First-principles data

crystal	space group	functional	electron density of states mass [m_e]	effective density of conduction states at 300 K [per cm³]	distance to the next conduction band [eV]	hole mass [m_e]	hole density of states mass [m_e]	effective density of valence states at 300 K [per cm³]
lanthanum silver tin telluride (LaAgSnTe3)	P21/m, #11	r2SCAN+rVV10	0.86	2e+19	0.01	0.35	0.55	1e+19